Calculated properties

## orthorhombic Ba3SiAs4 [Pnma]
r2SCAN+rVV10 results
conduction-band effective mass: 1.50 m_e